According to rev-vdW-DF2, Ge3Sc2Se3Te3 (R3m) has a V/N of 26 A^3/atom.